crystal	space group	case	functional	remark	result
SrCu₂O₄	I4₁/a	Er_Sr defect	r2SCAN with HSE06 band edges	further charges may be stable	non-4f unpaired-electron count for net charge +1 0.00; non-4f unpaired-electron count for net charge 0 1
Ag6Mo10O33	P-1	Nd on Ag's site, site 2i at 0.16 0.48 0.21	r2SCAN with HSE06 band edges	further charges may be stable	non-4f unpaired-electron count for net charge +2 0.00; non-4f unpaired-electron count for net charge +1 1